Simulation summary

Formula	Theory	Lowest optical phonon at the zone centre (negative if imaginary) [cm⁻¹]
AlB2-type B2Sc	LDA	435.7